Calculated properties

monoclinic Y2IrGa3 [No. 8] was studied in r2SCAN, where its electrons per atom (filled shells, Y 4d) equals 2.0, its band centre from the Fermi level (filled shells, Y 4d) equals -2.51 eV, its electrons per atom (filled shells, Ir 5d) equals 8.1, its band centre from the Fermi level (filled shells, Ir 5d) equals -2.57 eV, its electrons per atom (filled shells, Ga 4s) equals 1.1 and its band centre from the Fermi level (filled shells, Ga 4s) equals -6.82 eV.
Within r2SCAN+rVV10, amorphous Zn80Ga20 oxide (remark: a learned potential made the glass; this method failed its lab check; its conductivities tend to be low) is found to have a Allen-Feldman thermal conductivity at 300 K of 0.759 W/(m K) and a thermal diffusivity at 300 K of 0.285 mm²/s.
triclinic C12H26Cl4N2O2Pt [No. 2] was studied in HSE06, where its calculated band gap equals 3.59 eV.
Within r2SCAN-L, TiSnS2Se2 [P-3m1] is found to have a density of states within about 0.2 eV of the Fermi level of 0.111 states/eV per atom.
Within r2SCAN, TaRu3 [Pm-3m] is found to have a density of states within about 0.4 eV of the Fermi level of 1.060 states/eV per atom.
Ti5Sn3 deposited on InGaP2(001) was studied in r2SCAN, where its interface energy equals -0.66 J/m².
Ni3Zn2B [C2/m] was studied in r2SCAN, where its field gradient Vzz (B) equals -0.17 ×10²¹ V/m², its field gradient's asymmetry (B) equals 0.66, its quadrupole coupling size (B) equals 0.165 MHz and its highest NQR line (B) equals 0.088 MHz.
Within r2SCAN, hexagonal Zr5CAs3 [No. 193] is found to have a nearest neighbours (Zr–C) of 2.33 Å and a nearest neighbours (Zr–As) of 2.78 Å.